DFT results

When Sc₈Si₃Te₄Se (space group No. 166) is calculated with r²SCAN, the reflectivity (450 nm) is 38 %, the reflectivity (550 nm) is 36 %, the reflectivity (633 nm) is 44 % and the reflectivity (650 nm) is 44 %.
When B3 beryllium selenide (+3.38% [001]/[110] shear strain) is calculated with WC, the computed E_g is 2.32 eV. As measured, unstrained BeSe (F-43m) has a band gap of 4.0 eV.
When NiCr₃(PO₄)₄ (space group No. 6) is calculated with HSE, the computed E_g is 1.34 eV.
We ran r2SCAN+rVV10 on Na₃MgIn₃Br₈ (space group No. 166) and found that its energy offset between the first and second valence bands is 0.27 eV.
We ran HSE on Li₂NpPuN₄ (space group No. 119) and found that its computed E_g is 1.17 eV.
We ran r²SCAN on KIrO₃ (space group No. 201) and found that its C11 is 186 GPa, its C12 is 61.3 GPa and its C44 is 40.4 GPa.
We ran r²SCAN on the Mössbauer signal from 99Ru nuclei in BaSrRu₂O₈ (space group No. 148) and found that its Ru isomer shift relative to Ru metal is 0.46 mm/s, its ruthenium nuclear quadrupole coupling e²Qq is 0.12 mm/s, its ruthenium electric field gradient (V_zz) is 1.55 ×10²¹ V/m² and its electric field gradient asymmetry η at the ruthenium nucleus is 0.00.
When ZrGeTe₃Se (space group No. 36) is calculated with r2SCAN+rVV10, the electron effective mass m* is 0.48 m₀.
We ran r²SCAN on Ba3LaNb3O12 (space group R3m) and found that its electron DOS effective mass is 3.9 m₀, its effective conduction band density of states (300 K) is 1.9e+20 per cm³, its energy of the next conduction band above the lowest one is 0.00 eV, its effective hole mass is 4.3 m₀, its hole DOS effective mass is 9.0 m₀ and its N_V (300 K) is 6.7e+20 per cm³.
We ran r²SCAN on Ba₃Zn₈Al₃ (space group No. 71) and found that its resistivity–mean free path product along the worst axis is 34.2 ×10⁻¹⁶ Ω m².
We ran GGA-PBEsol on 2H-CuGaO2 (space group P63/mmc) and found that its electron effective mass m* is 0.47 m₀.
When a vacant N site in BeGeN₂ (space group No. 33) (4a site at x = 0.07, y = 0.12, z = 0.37, in equilibrium with the competing phases the host would decompose into) is calculated with r2SCAN with HSE06 band edges (remark: further charges may be stable), the defect formation energy of the +1 charge state for E_F at the valence band edge is -0.27 eV, the defect formation energy of the 0 charge state for E_F at the valence band edge is 2.87 eV and the defect formation energy of the -1 charge state for E_F at the valence band edge is 6.71 eV.
When YGa₄Al (space group No. 51) is calculated with r²SCAN, the Re(ε) at 633 nm is -26 and the imaginary part of the dielectric constant at a wavelength of 633 nm is 39.
We ran r2SCAN+rVV10 on the orthorhombic Bi₂GeO₅(110)/orthorhombic HfGeTe₄(010) interface and found that its W_sep is 0.281 J/m², its shortest distance across the interface is 2.64 Å and its interfacial dipole energy is -0.666 eV.
We ran r2SCAN + spin-orbit coupling on Pt₃Sb (space group No. 139) (remark: The undoped crystal's own electrons and holes change the coefficient by 10 μV/K or more up to 10²¹ per cm³ at 300 K, up to 10²¹ at 600 K and up to 10²¹ at 900 K, and the second set's often at heavier doping and lower temperature too. Those values, of which some even have their sign reversed, hang on the overlap, and on giving electrons and holes the same relaxation time. HSE06 gives these bands no gap) and found that its thermoelectric power of the undoped crystal at 300 K is -7 uV/K, its thermoelectric power of the undoped crystal at 600 K is -8 uV/K and its thermoelectric power of the undoped crystal at 900 K is -7 uV/K.
When electrons in AuAsTeO6 (space group P-31c) is calculated with r2SCAN + spin-orbit coupling (remark: The undoped crystal's own electrons and holes change the coefficient by 10 μV/K or more up to 10²⁰ per cm³ at 300 K, up to 10²⁰ at 600 K and up to 10²⁰ at 900 K, and the second set's often at heavier doping and lower temperature too. Those values, of which some even have their sign reversed, hang on the overlap, and on giving electrons and holes the same relaxation time. r2SCAN can close a real gap), the 900 K Seebeck coefficient when doped to 1e+18 carriers per cubic centimeter is -5 uV/K, the 900 K Seebeck coefficient when doped to 1e+19 carriers per cubic centimeter is -6 uV/K, the 900 K Seebeck coefficient when doped to 1e+20 carriers per cubic centimeter is -11 uV/K and the 900 K Seebeck coefficient when doped to 1e+21 carriers per cubic centimeter is -29 uV/K.
When Mn₃As (space group No. 63) is calculated with r2SCAN+rVV10, the total magnetic moment per atom is 0.00 μB per atom.
When KLiPuCl6 (space group P-31c) is calculated with r2SCAN+U, the 3p-projected electron count per K site in the occupied bands is 6.0, the centre of gravity of the occupied K 3p states with respect to the top of the valence band is -11.32 eV, the 6d-projected electron count per Pu site in the occupied bands is 2.2, the 5f-projected electron count per Pu site in the occupied bands is 4.8, the centre of gravity of the occupied Pu 5f states with respect to the top of the valence band is -1.51 eV and the 3p-projected electron count per Cl site in the occupied bands is 5.4.
We ran r²SCAN on B₄CO₄ (space group No. 82) and found that its lowest optical-branch frequency at the BZ center (negative for an imaginary mode) is 487.0 1/cm.
When Co₃Si (space group No. 140) is calculated with r²SCAN, the saturation magnetization is 0.26 T and the electron spin polarisation at ε_F is -46 %.
We ran r²SCAN on Mg₄NiIn (space group No. 15) and found that its hyperbolic window width is 0.00 eV and its average imaginary part of the interband relative permittivity (800–2500 nm) is 57.
When perovskite KMgH₃(110) on a cubic ZnGa₂O₄(110) substrate is calculated with r2SCAN+rVV10 with HSE06 band edges, the valence band step from ZnGa₂O₄ to KMgH₃ is 0.688 eV and the conduction band step from ZnGa₂O₄ to KMgH₃ is -0.115 eV.
When Mo₃IrB₃ (space group No. 63) is calculated with r²SCAN, the ħω_p (intraband, unscreened) is 3.90 eV, the lowest principal unscreened plasma frequency is 3.57 eV, the localised surface plasmon Q factor (−ε_1/ε_2) for 633 nm light is 0.18, the absorptance averaged over the solar spectrum in the opaque limit is 36 %, the visible light transmittance of a 10 nm film is 17 % and the hyperbolic window width is 0.00 eV.
When Ta₂WTe₆ (space group No. 12) is calculated with r2SCAN+rVV10, the computed band gap with SOC is 0.00 eV.